Calculated properties

Formula & Space group & Method & Unit cell volume [Å³] & Number of atoms in the cell & Volume per atom [Å³] \\
\hline
Th3AlH & Pm-3m & DFT-r2SCAN & 120.0 & 5 & 24.00 \\